[DFT (r2SCAN)] H as an interstitial at the interface of NiGe(101) on Ge(111), 0.9×10¹⁴ per cm² (remark: an idealized interface; this method failed its lab check): energy of segregation from the germanium interior to the interface = -1.61 eV, interface segregation energy with respect to a bulk-like site in NiGe = -0.75 eV
[hybrid DFT (HSE06)] S substituting for Si at the TiN(001)/Si(001) interface, 1.35×10¹⁴ per cm² (remark: a lone dopant may differ; an idealized interface; the same calculation in r2SCAN failed its lab check): energy of segregation from the silicon interior to the interface = -3.41 eV
[hybrid DFT (HSE06)] P substituting for Si at the interface between Ti3SiC2(0001) and 4H-SiC(0001), 3.05×10¹⁴ per cm² (remark: the reference site may not be converged; an idealized interface; the same calculation in r2SCAN failed its lab check on Si and Ge): ΔE_seg from 4H-SiC = -1.51 eV, interface segregation energy with respect to a bulk-like site in Ti3SiC2 = 1.15 eV, E_seg(from bulk 4H-SiC) − E_seg(from bulk Ti3SiC2) = -2.66 eV
[DFT (r2SCAN)] In in place of Ge or Si at the interface of NiSi0.5Ge0.5(010) on Si0.5Ge0.5(001), 0.81×10¹⁴ per cm² (remark: an idealized interface; this method failed its lab check): interface segregation energy with respect to a bulk-like site in Si0.5Ge0.5 = -0.97 eV, interface segregation energy with respect to a bulk-like site in NiSi0.5Ge0.5 = -0.15 eV
[DFT (r2SCAN)] GeO2 on Ge(001) with B incorporated on Ge sites at the interface, 1.55×10¹⁴ per cm² (remark: a lone dopant may differ; an idealized interface; this method failed its lab check): energy of segregation from the germanium interior to the interface = -2.43 eV
[DFT (r2SCAN)] Bi in place of Ge at the interface of GaAs on Ge(110), 1.46×10¹⁴ per cm²: energy of segregation from the germanium interior to the interface = 0.00 eV